Formula & Symmetry & Functional & Distance from As to its farthest first-shell neighbor [Å] \\
\hline
InAl2As3 & Imm2, orthorhombic & r2SCAN & 2.645 \\